Simulation summary

formula, space group, system, functional, remark, result
ErAuCu4, F-43m, -, DFT (r2SCAN), -, net magnetic moment μ 0.48 μB per atom
NbIr, P4/mmm, "Sb substituting for Ir, 1 in 16", DFT (LDA), -, density of states within about 0.4 eV of the Fermi energy 0.751 states/eV per atom
LuBiO₃, Pnma, interstitial O (Oᵢ), hybrid DFT (HSE06), further charges may be stable, (0/2-) transition level above the valence band 1.01 eV; (0/2-) transition level below the conduction band 2.95 eV
LaCrC₂, Amm2, -, PBEsol+SOC, -, density of states within about 0.2 eV of the Fermi energy 0.382 states/eV per atom; largest atomic spin magnetic moment 1.435 μB; largest magnitude of the atomic orbital moment μL 0.009 μB
CaMg₆Ga₆, Immm, -, DFT (r2SCAN), -, elastic constant C11 85.2 GPa; elastic constant C12 29.9 GPa; elastic constant C13 42.5 GPa; elastic constant C22 103 GPa; elastic constant C23 26.9 GPa; elastic constant C33 81.1 GPa
Ba₈InAl₂, Immm, -, DFT (r2SCAN), -, "Drude plasma energy ħΩ_p 1.48 eV; root mean square (RMS) electron velocity on the Fermi surface 2.80 ×10⁵ m/s; ρ0λ product 67.8 ×10⁻¹⁶ Ω m²; ωp,min 1.24 eV; ωp,max 1.79 eV; product of resistivity and electron mean free path along the most favourable axis 50.3 ×10⁻¹⁶ Ω m²"
ScCoAlB₆, Pmma, -, DFT (r2SCAN), -, "maximum local magnetic moment 0.89 μB; net magnetization 0.00 T; magnitude of the spin polarization at the Fermi level 0.00 %; lowest energy among non-FM spin configurations, referenced to FM -15 meV per magnetic atom"
Ba₂CrTaO₆, Fm3̄m, -, r2SCAN+U, -, elastic constant C11 317 GPa; elastic constant C12 101 GPa; elastic constant C44 116 GPa
Y₆Ir₅Au, Immm, -, DFT (r2SCAN), -, bandwidth of hyperbolic dispersion 0.00 eV; mean imaginary part of the interband dielectric function from 800 to 2500 nm 40
IrCu, P4/nmm, "(100) facet, 10.8 Å film", r2SCAN+SOC, -, work function φ 4.78 eV
CaPd₆Al₁₂, R3̄m, -, DFT (r2SCAN), -, real part of the dielectric function at 633 nm 2.8; ε2 at 633 nm 32
monolayer PtS2 on graphite, -, -, r2SCAN+rVV10 with HSE06 band edges, "this method failed a lab check: a barrier's change between two contacts, against spectra", electron injection barrier 0.456 eV; hole injection barrier 2.194 eV
C₁₀H₁₀K₂O₈S₂, P2₁/c, -, r2SCAN+rVV10, -, average volume per atom 11.0 Å^3/atom
ZrNiZn11, C2/m, -, DFT (r2SCAN), -, R(450 nm) 53 %; R(550 nm) 54 %; R(633 nm) 54 %; R(650 nm) 54 %
ZnTe, P63mc, "Te vacancy, site 2b at 1/3 2/3 0.84, in the growth that favours it most", r2SCAN+rVV10 with HSE06 band edges, further charges may be stable, defect formation energy E^f for a mid-gap Fermi level 2.38 eV
Nb₆Mn₅Ru, Immm, "(001) facet, 12.9 Å film", hybrid DFT (HSE06), -, density of states within about 0.2 eV of the Fermi energy 0.398 states/eV per atom